Simulation summary

## BaZnCm2S5 (space group #140)
r²SCAN results
computed Eg^dir: 1.82 eV

## GaMgAgSe3 (space group #8)
HSE06 results
computed Eg^dir: 1.36 eV
computed band gap including spin-orbit coupling: 1.30 eV